Formula; Symmetry; System; Functional; Result
La5In2Te2; Cmce; -; r2SCAN+rVV10; "width of the energy window where the principal components of Re ε differ in sign 0.00 eV; C* value in CIELAB colour space 12; L* 71; a* value 0.00; b* color value (+ yellow, − blue) 12; minimum ħω_p over polarizations 1.36 eV"
C6H12N3OP; #160; P = 8 GPa; PBEsol+D3(BJ); me* 0.90 m0